{"formula": "monoclinic AuZnCuSiTeSe2S", "sg": "P21", "xc": "r2SCAN", "volume of the conventional unit cell (Z = 2) [Å³]": 374.7}
{"formula": "rhombohedral SnCdO3", "sg": "R32", "xc": "PBE", "volume of the conventional unit cell (hexagonal axes, Z = 6) [Å³]": 404.7}
{"formula": "orthorhombic AlIn3SbP3", "sg": "Pmm2", "xc": "PBEsol", "volume of the conventional unit cell (8 atoms) [Å³]": 209.1}
{"formula": "tetragonal Mg2SeTe", "sg": "P4/mmm", "xc": "vdW-DF2", "volume of the conventional unit cell [Å³]": 103.7, "number of formula units Z": 1}
{"formula": "monoclinic SnSi5P6", "sg": "Cm", "xc": "r2SCAN+rVV10", "volume of the conventional unit cell (24 atoms) [Å³]": 515.9}
{"formula": "hexagonal AlLuCO", "sg": "P63mc", "xc": "PET-MAD-S 1.6 (machine-learned potential)", "volume of the conventional unit cell (Z = 2) [Å³]": 101.1, "volume per atom [Å³]": 12.64}
{"formula": "monoclinic BiTeI", "sg": "C2/m", "xc": "HSE06+D3(BJ)", "volume of the conventional unit cell [Å³]": 412.3, "number of formula units Z": 4}
{"formula": "orthorhombic CoAl", "sg": "Pnma", "xc": "r2SCAN", "volume of the conventional unit cell (8 atoms) [Å³]": 93.52}
{"formula": "monoclinic Mg3BaGe8O20", "sg": "Pm", "xc": "rigid-ion Morse (force field)", "volume of the conventional unit cell (Z = 1) [Å³]": 351.0}
{"formula": "monoclinic In5TlSe8", "sg": "C2/m", "xc": "r2SCAN+rVV10", "volume of the conventional unit cell (Z = 2) [Å³]": 752.4}
{"formula": "tetragonal AlCu2BSe4", "sg": "I-4", "xc": "PET-OMAD-S (machine-learned potential)", "volume of the conventional unit cell [Å³]": 301.9, "number of atoms in the cell": 16, "volume per atom [Å³]": 18.87}
{"formula": "cubic SnCuAgTi", "sg": "F-43m", "xc": "PBEsol", "volume of the conventional unit cell [Å³]": 262.9, "number of atoms in the cell": 16}
{"formula": "AgSnTe2", "sg": "R-3m", "xc": "r2SCAN+rVV10", "volume of the conventional unit cell (hexagonal axes) [Å³]": 326.5, "number of formula units Z": 3}
{"formula": "hexagonal Pb2Mo", "sg": "P6222", "xc": "AM05", "volume of the conventional unit cell (9 atoms) [Å³]": 192.5, "volume per atom [Å³]": 21.38}
{"formula": "hexagonal Bi4KO6I", "sg": "P6/mmm", "xc": "r2SCAN", "volume of the conventional unit cell (Z = 1) [Å³]": 309.6, "volume per atom [Å³]": 25.80}
{"formula": "tetragonal Zr2CP", "sg": "P4/mmm", "xc": "MS0", "volume of the conventional unit cell (Z = 1) [Å³]": 63.42}
{"formula": "rhombohedral VCrO3", "sg": "R3c", "xc": "MACE-MPA-0 (machine-learned potential)", "volume of the conventional unit cell (hexagonal axes, Z = 6) [Å³]": 315.3}
{"formula": "Ca4Au2SbP", "sg": "P2/m", "xc": "r2SCAN", "volume of the conventional unit cell [Å³]": 194.9, "number of formula units Z": 1}
{"formula": "triclinic SnPbGePAs", "sg": "P1", "xc": "PBEsol", "remark": "doubtful: it relaxed to a cell whose proportions differ from the given one's by over 8%", "volume of the conventional unit cell (Z = 1) [Å³]": 129.6}
{"formula": "rhombohedral Na2KP", "sg": "R3m", "xc": "r2SCAN", "volume of the conventional unit cell (hexagonal axes) [Å³]": 362.2, "number of formula units Z": 3}
{"formula": "tetragonal Co5V4", "sg": "I4/mmm", "xc": "r2SCAN", "volume of the conventional unit cell [Å³]": 209.2, "number of atoms in the cell": 18}
{"formula": "cubic AlGaNi", "sg": "F-43m", "xc": "SevenNet-0 (machine-learned potential)", "volume of the conventional unit cell (Z = 4) [Å³]": 179.7}
{"formula": "In5Ga4Bi2", "sg": "C2/m", "xc": "r2SCAN", "volume of the conventional unit cell [Å³]": 576.8, "number of atoms in the cell": 22, "volume per atom [Å³]": 26.22}
{"formula": "orthorhombic PdLi2Ba", "sg": "Cmcm", "xc": "r2SCAN", "volume of the conventional unit cell (16 atoms) [Å³]": 407.3}
{"formula": "Sb2O5", "sg": "Pnn2", "xc": "HSE06", "volume of the conventional unit cell (28 atoms) [Å³]": 337.4, "volume per atom [Å³]": 12.05}
{"formula": "Na2Zr3Cl8", "sg": "R3m", "xc": "PET-MAD-S 1.6 (machine-learned potential)", "volume of the conventional unit cell (hexagonal axes, 39 atoms) [Å³]": 932.1}
{"formula": "lacunar spinel GaNb4S8", "xc": "MACE-MPA-0 (machine-learned potential)", "volume of the conventional unit cell [Å³]": 1032, "number of atoms in the cell": 52, "volume per atom [Å³]": 19.85}
{"formula": "NaSrSb", "sg": "Pnma", "xc": "r2SCAN", "volume of the conventional unit cell (Z = 4) [Å³]": 385.0}
{"formula": "orthorhombic Ga4Cu5Mg2", "sg": "Fmmm", "xc": "r2SCAN", "volume of the conventional unit cell (44 atoms) [Å³]": 695.6}
{"formula": "K2HfSnS4", "sg": "P2/m", "xc": "r2SCAN+rVV10", "volume of the conventional unit cell (8 atoms) [Å³]": 196.9, "volume per atom [Å³]": 24.61}
{"formula": "ReB2-type RuB2", "xc": "r2SCAN", "volume of the conventional unit cell (Z = 2) [Å³]": 53.32}
{"formula": "hexagonal V4C2AsSe", "sg": "P-6m2", "xc": "MACE-MPA-0 (machine-learned potential)", "volume of the conventional unit cell [Å³]": 94.67, "number of atoms in the cell": 8, "volume per atom [Å³]": 11.83}